First-principles data

α-disodium disulfide by r2SCAN with spin–orbit coupling (remark: The undoped crystal's own electrons and holes change the coefficient by 10 μV/K or more up to 10¹⁸ per cm³ at 900 K, and the second set's often at heavier doping and lower temperature too. Those values hang on the gap, and on giving electrons and holes the same relaxation time. r2SCAN usually makes a gap too narrow. HSE06 gives these bands a gap of 1.89 eV) -> thermopower S (undoped, a direction, 600 K) 422 μV/K, thermopower S (undoped, a direction, 900 K) 463 μV/K, c-axis Seebeck coefficient αc (undoped, T = 600 K) -782 μV/K, c-axis Seebeck coefficient αc (undoped, T = 900 K) -581 μV/K
CuSi₂P₃ [Cc, #9] by HSE06 with spin–orbit coupling -> Seebeck coefficient S of the undoped material in its most conductive direction at 600 K -82 μV/K, Seebeck coefficient S of the undoped material in its most conductive direction at 900 K -47 μV/K, thermoelectric power of the undoped crystal along its second-best conducting axis at 600 K -819 μV/K, thermoelectric power of the undoped crystal along its second-best conducting axis at 900 K -12 μV/K, undoped Seebeck coefficient along the third-best conducting direction at 600 K 253 μV/K, undoped Seebeck coefficient along the third-best conducting direction at 900 K -554 μV/K
Cu₂ZnIn₂S₅ [Cm, #8] by r2SCAN with spin–orbit coupling (remark: The undoped crystal's own electrons and holes change the coefficient by 10 μV/K or more up to 10¹⁹ per cm³ at 600 K and up to 10²⁰ at 900 K, and the second set's often at heavier doping and lower temperature too. Those values, of which some even have their sign reversed, hang on the gap, and on giving electrons and holes the same relaxation time. r2SCAN usually makes a gap too narrow. HSE06 gives these bands a gap of 1.17 eV) -> undoped Seebeck coefficient along the third-best conducting direction at room temperature -554 μV/K, undoped Seebeck coefficient along the third-best conducting direction at 600 K -315 μV/K, undoped Seebeck coefficient along the third-best conducting direction at 900 K -241 μV/K
ordered ZnTe₀.₅S₀.₅ [P-4m2, #115] by r2SCAN with spin–orbit coupling -> S (undoped, 600 K) -498 μV/K, S (undoped, 900 K) -340 μV/K
GaSe₂ [P1, #1] by HSE06 with spin–orbit coupling -> Seebeck coefficient S of the undoped material in its most conductive direction at 900 K -854 μV/K, thermoelectric power of the undoped crystal along its second-best conducting axis at 900 K -25 μV/K, undoped Seebeck coefficient along the third-best conducting direction at 900 K -693 μV/K
Ga₂GeSe [I-42d, #122] by r2SCAN with spin–orbit coupling (remark: The undoped crystal's own electrons and holes change the coefficient by 10 μV/K or more up to 10¹⁸ per cm³ at 900 K, and the second set's often at heavier doping and lower temperature too. Those values hang on the gap, and on giving electrons and holes the same relaxation time. r2SCAN usually makes a gap too narrow. HSE06 gives these bands a gap of 1.14 eV) -> thermopower S (undoped, a direction, 600 K) -477 μV/K, thermopower S (undoped, a direction, 900 K) -313 μV/K, c-axis Seebeck coefficient αc (undoped, T = 600 K) -482 μV/K, c-axis Seebeck coefficient αc (undoped, T = 900 K) -321 μV/K
SiP [R-3m] by HSE06 with spin–orbit coupling -> S (undoped, 600 K) -74 μV/K, S (undoped, 900 K) -94 μV/K
black elemental phosphorus [Cmce, #64] by HSE06 with spin–orbit coupling -> S (undoped, 300 K) -54 μV/K, S (undoped, 600 K) -43 μV/K, S (undoped, 900 K) -47 μV/K
NbSe₂Br₂ [P-1, #2] by r2SCAN with spin–orbit coupling (remark: The undoped crystal's own electrons and holes change the coefficient by 10 μV/K or more up to 10¹⁸ per cm³ at 900 K, and the second set's often at heavier doping and lower temperature too. Those values hang on the gap, and on giving electrons and holes the same relaxation time. r2SCAN usually makes a gap too narrow. HSE06 gives these bands a gap of 1.84 eV) -> Seebeck coefficient S of the undoped material in its most conductive direction at 600 K -934 μV/K, Seebeck coefficient S of the undoped material in its most conductive direction at 900 K -698 μV/K, thermoelectric power of the undoped crystal along its second-best conducting axis at 600 K 625 μV/K, thermoelectric power of the undoped crystal along its second-best conducting axis at 900 K 403 μV/K, undoped Seebeck coefficient along the third-best conducting direction at 600 K -13 μV/K, undoped Seebeck coefficient along the third-best conducting direction at 900 K 51 μV/K
Zr₂FePtSb₂ [I-42d, #122] by r2SCAN with spin–orbit coupling (remark: The undoped crystal's own electrons and holes change the coefficient by 10 μV/K or more up to 10¹⁸ per cm³ at 900 K, and the second set's often at heavier doping and lower temperature too. Those values hang on the gap, and on giving electrons and holes the same relaxation time. HSE06 gives these bands a gap of 1.54 eV) -> S (undoped, 600 K) 109 μV/K, S (undoped, 900 K) 32 μV/K
niobium(IV) oxide [P2₁/c, #14] by r2SCAN with spin–orbit coupling (remark: The undoped crystal's own electrons and holes change the coefficient by 10 μV/K or more up to 10¹⁹ per cm³ at 600 K and up to 10²⁰ at 900 K, and the second set's often at heavier doping and lower temperature too. Those values, of which some even have their sign reversed, hang on the gap, and on giving electrons and holes the same relaxation time. r2SCAN usually makes a gap too narrow. HSE06 gives these bands a gap of 1.16 eV) -> Seebeck coefficient S of the undoped material in its most conductive direction at room temperature -694 μV/K, Seebeck coefficient S of the undoped material in its most conductive direction at 600 K -418 μV/K, Seebeck coefficient S of the undoped material in its most conductive direction at 900 K -319 μV/K, thermoelectric power of the undoped crystal along its second-best conducting axis at room temperature -577 μV/K, thermoelectric power of the undoped crystal along its second-best conducting axis at 600 K -385 μV/K, thermoelectric power of the undoped crystal along its second-best conducting axis at 900 K -308 μV/K
In3GeO6 [Cmc21] by r2SCAN with spin–orbit coupling (remark: The undoped crystal's own electrons and holes change the coefficient by 10 μV/K or more up to 10²¹ per cm³ at 300 K, up to 10²¹ at 600 K and up to 10²¹ at 900 K, and the second set's often at heavier doping and lower temperature too. Those values, of which some even have their sign reversed, hang on the overlap, and on giving electrons and holes the same relaxation time. r2SCAN can close a real gap. HSE06 gives these bands no gap) -> S (undoped, 300 K) 0 μV/K, S (undoped, 600 K) -1 μV/K, S (undoped, 900 K) -2 μV/K
KAgSe [P4/nmm, #129] by HSE06 with spin–orbit coupling -> S (undoped, 900 K) -492 μV/K
BiOS [I4/mmm] by r2SCAN with spin–orbit coupling (remark: The undoped crystal's own electrons and holes change the coefficient by 10 μV/K or more up to 10¹⁹ per cm³ at 600 K and up to 10²⁰ at 900 K, and the second set's often at heavier doping and lower temperature too. Those values hang on the gap, and on giving electrons and holes the same relaxation time. r2SCAN usually makes a gap too narrow. HSE06 gives these bands a gap of 0.92 eV) -> thermopower S (undoped, a direction, 300 K) -70 μV/K, thermopower S (undoped, a direction, 600 K) -33 μV/K, thermopower S (undoped, a direction, 900 K) -19 μV/K, c-axis Seebeck coefficient αc (undoped, T = 300 K) 244 μV/K, c-axis Seebeck coefficient αc (undoped, T = 600 K) 28 μV/K, c-axis Seebeck coefficient αc (undoped, T = 900 K) -41 μV/K
lead palladium oxide [Imma, #74] by r2SCAN with spin–orbit coupling (remark: The undoped crystal's own electrons and holes change the coefficient by 10 μV/K or more up to 10¹⁹ per cm³ at 300 K, up to 10²⁰ at 600 K and up to 10²⁰ at 900 K, and the second set's often at heavier doping and lower temperature too. Those values hang on the overlap, and on giving electrons and holes the same relaxation time. r2SCAN can close a real gap. HSE06 gives these bands a gap of 0.94 eV) -> thermopower S (undoped, a direction, 300 K) 37 μV/K, thermopower S (undoped, a direction, 600 K) 28 μV/K, thermopower S (undoped, a direction, 900 K) 11 μV/K, undoped thermopower at room temperature with ∇T along b 39 μV/K, undoped thermopower at 600 K with ∇T along b 16 μV/K, undoped thermopower at 900 K with ∇T along b 3 μV/K
SrBiO₃ [R-3c, #167] by HSE06 with spin–orbit coupling -> S (undoped, 300 K) 5 μV/K, S (undoped, 600 K) 7 μV/K, S (undoped, 900 K) 7 μV/K
Ag₂ZnGeSe₄ [I-4, #82] by r2SCAN with spin–orbit coupling (remark: The undoped crystal's own electrons and holes change the coefficient by 10 μV/K or more up to 10¹⁹ per cm³ at 900 K, and the second set's often at heavier doping and lower temperature too. Those values, of which some even have their sign reversed, hang on the gap, and on giving electrons and holes the same relaxation time. r2SCAN usually makes a gap too narrow. HSE06 gives these bands a gap of 1.23 eV) -> thermopower S (undoped, a direction, 600 K) -400 μV/K, thermopower S (undoped, a direction, 900 K) -272 μV/K, c-axis Seebeck coefficient αc (undoped, T = 600 K) -395 μV/K, c-axis Seebeck coefficient αc (undoped, T = 900 K) -282 μV/K
Rb₂PtAs₂ [Cmcm, #63] by r2SCAN with spin–orbit coupling (remark: The undoped crystal's own electrons and holes change the coefficient by 10 μV/K or more up to 10¹⁹ per cm³ at 600 K and up to 10²⁰ at 900 K, and the second set's often at heavier doping and lower temperature too. Those values, of which some even have their sign reversed, hang on the gap, and on giving electrons and holes the same relaxation time. r2SCAN usually makes a gap too narrow) -> thermopower S (undoped, a direction, 300 K) -1165 μV/K, thermopower S (undoped, a direction, 600 K) -676 μV/K, thermopower S (undoped, a direction, 900 K) -508 μV/K, undoped thermopower at room temperature with ∇T along b -1088 μV/K, undoped thermopower at 600 K with ∇T along b -592 μV/K, undoped thermopower at 900 K with ∇T along b -438 μV/K
CuZnGaSe₃ [Cm, #8] by HSE06 with spin–orbit coupling -> Seebeck coefficient S of the undoped material in its most conductive direction at 600 K -240 μV/K, Seebeck coefficient S of the undoped material in its most conductive direction at 900 K -156 μV/K, thermoelectric power of the undoped crystal along its second-best conducting axis at 600 K -770 μV/K, thermoelectric power of the undoped crystal along its second-best conducting axis at 900 K -514 μV/K, undoped Seebeck coefficient along the third-best conducting direction at 600 K -1029 μV/K, undoped Seebeck coefficient along the third-best conducting direction at 900 K -699 μV/K
SbAs₃Se₆ [P2₁/m, #11] by HSE06 with spin–orbit coupling -> S (undoped, 600 K) -397 μV/K, S (undoped, 900 K) -292 μV/K
Ta2PdSe6 [C2/m] by r2SCAN with spin–orbit coupling (remark: The undoped crystal's own electrons and holes change the coefficient by 10 μV/K or more up to 10²⁰ per cm³ at 300 K, up to 10²⁰ at 600 K and up to 10²¹ at 900 K, and the second set's often at heavier doping and lower temperature too. Those values, of which some even have their sign reversed, hang on the overlap, and on giving electrons and holes the same relaxation time. r2SCAN can close a real gap) -> S (undoped, 300 K) -15 μV/K, S (undoped, 600 K) -15 μV/K, S (undoped, 900 K) -14 μV/K
ZrSnS₃ [Pnma, #62] by HSE06 with spin–orbit coupling -> thermopower S (undoped, a direction, 900 K) 728 μV/K, undoped thermopower at 900 K with ∇T along b -498 μV/K, c-axis Seebeck coefficient αc (undoped, T = 900 K) 642 μV/K
ordered AgIn₀.₅Ga₀.₅TeSe [C2, #5] by r2SCAN with spin–orbit coupling (remark: The undoped crystal's own electrons and holes change the coefficient by 10 μV/K or more up to 10¹⁸ per cm³ at 600 K and up to 10¹⁹ at 900 K, and the second set's often at heavier doping and lower temperature too. Those values, of which some even have their sign reversed, hang on the gap, and on giving electrons and holes the same relaxation time. r2SCAN usually makes a gap too narrow. HSE06 gives these bands a gap of 0.99 eV) -> S (undoped, 300 K) -708 μV/K, S (undoped, 600 K) -359 μV/K, S (undoped, 900 K) -244 μV/K
Bi₅CuS₈ [C2, #5] by HSE06 with spin–orbit coupling -> Seebeck coefficient S of the undoped material in its most conductive direction at room temperature -462 μV/K, Seebeck coefficient S of the undoped material in its most conductive direction at 600 K -254 μV/K, Seebeck coefficient S of the undoped material in its most conductive direction at 900 K -183 μV/K, thermoelectric power of the undoped crystal along its second-best conducting axis at room temperature -37 μV/K, thermoelectric power of the undoped crystal along its second-best conducting axis at 600 K -11 μV/K, thermoelectric power of the undoped crystal along its second-best conducting axis at 900 K -2 μV/K
Ag₂GeTe₃ [Cc, #9] by HSE06 with spin–orbit coupling -> undoped Seebeck coefficient along the third-best conducting direction at room temperature -364 μV/K, undoped Seebeck coefficient along the third-best conducting direction at 600 K -211 μV/K, undoped Seebeck coefficient along the third-best conducting direction at 900 K -74 μV/K
CsSb2S4 [P-1] by r2SCAN with spin–orbit coupling -> Seebeck coefficient S of the undoped material in its most conductive direction at 900 K -634 μV/K, thermoelectric power of the undoped crystal along its second-best conducting axis at 900 K 216 μV/K
HgPdP2O7 [C2/c] by r2SCAN with spin–orbit coupling (remark: The undoped crystal's own electrons and holes change the coefficient by 10 μV/K or more up to 10¹⁸ per cm³ at 900 K, and the second set's often at heavier doping and lower temperature too. Those values hang on the gap, and on giving electrons and holes the same relaxation time. r2SCAN usually makes a gap too narrow. HSE06 gives these bands a gap of 3.38 eV; The holes are so heavy that they may hop rather than move in bands, which the calculation assumes) -> Seebeck coefficient S of the undoped material in its most conductive direction at 900 K -547 μV/K, thermoelectric power of the undoped crystal along its second-best conducting axis at 900 K -932 μV/K, undoped Seebeck coefficient along the third-best conducting direction at 900 K -830 μV/K
hexagonal trisodium bismuthide [P6₃/mmc, #194] by HSE06 with spin–orbit coupling -> S (undoped, 300 K) -31 μV/K, S (undoped, 600 K) -45 μV/K, S (undoped, 900 K) -50 μV/K
Ca₂AgScTe₄ [P2/m, #10] by r2SCAN with spin–orbit coupling (remark: The undoped crystal's own electrons and holes change the coefficient by 10 μV/K or more up to 10¹⁹ per cm³ at 600 K and up to 10²⁰ at 900 K, and the second set's often at heavier doping and lower temperature too. Those values, of which some even have their sign reversed, hang on the gap, and on giving electrons and holes the same relaxation time. r2SCAN usually makes a gap too narrow. HSE06 gives these bands a gap of 0.77 eV) -> Seebeck coefficient S of the undoped material in its most conductive direction at room temperature 53 μV/K, Seebeck coefficient S of the undoped material in its most conductive direction at 600 K 7 μV/K, Seebeck coefficient S of the undoped material in its most conductive direction at 900 K -31 μV/K, thermoelectric power of the undoped crystal along its second-best conducting axis at room temperature -246 μV/K, thermoelectric power of the undoped crystal along its second-best conducting axis at 600 K -162 μV/K, thermoelectric power of the undoped crystal along its second-best conducting axis at 900 K -116 μV/K
monoclinic zinc diarsenide by r2SCAN with spin–orbit coupling (remark: The undoped crystal's own electrons and holes change the coefficient by 10 μV/K or more up to 10¹⁸ per cm³ at 600 K and up to 10¹⁹ at 900 K, and the second set's often at heavier doping and lower temperature too. Those values hang on the gap, and on giving electrons and holes the same relaxation time. r2SCAN usually makes a gap too narrow. HSE06 gives these bands a gap of 0.91 eV) -> Seebeck coefficient S of the undoped material in its most conductive direction at room temperature 0 μV/K, Seebeck coefficient S of the undoped material in its most conductive direction at 600 K 11 μV/K, Seebeck coefficient S of the undoped material in its most conductive direction at 900 K -5 μV/K, thermoelectric power of the undoped crystal along its second-best conducting axis at room temperature -424 μV/K, thermoelectric power of the undoped crystal along its second-best conducting axis at 600 K -204 μV/K, thermoelectric power of the undoped crystal along its second-best conducting axis at 900 K -114 μV/K
SrAu₂SnSe₄ [I222, #23] by r2SCAN with spin–orbit coupling (remark: The undoped crystal's own electrons and holes change the coefficient by 10 μV/K or more up to 10¹⁸ per cm³ at 900 K, and the second set's often at heavier doping and lower temperature too. Those values hang on the gap, and on giving electrons and holes the same relaxation time. r2SCAN usually makes a gap too narrow. HSE06 gives these bands a gap of 1.28 eV) -> thermopower S (undoped, a direction, 600 K) -580 μV/K, thermopower S (undoped, a direction, 900 K) -289 μV/K, undoped thermopower at 600 K with ∇T along b 38 μV/K, undoped thermopower at 900 K with ∇T along b 153 μV/K, c-axis Seebeck coefficient αc (undoped, T = 600 K) 382 μV/K, c-axis Seebeck coefficient αc (undoped, T = 900 K) 341 μV/K
SrZrN₂ [R-3m, #166] by r2SCAN with spin–orbit coupling (remark: The undoped crystal's own electrons and holes change the coefficient by 10 μV/K or more up to 10¹⁸ per cm³ at 600 K and up to 10¹⁹ at 900 K, and the second set's often at heavier doping and lower temperature too. Those values, of which some even have their sign reversed, hang on the gap, and on giving electrons and holes the same relaxation time. r2SCAN usually makes a gap too narrow. HSE06 gives these bands a gap of 1.15 eV) -> S (undoped, 300 K) -401 μV/K, S (undoped, 600 K) -244 μV/K, S (undoped, 900 K) -192 μV/K